We ran DFT (r2SCAN) on N$_3$TaTh (Pnma, No. 62) and found that its volume of the unit cell (20 atoms) is 262.0 Å³.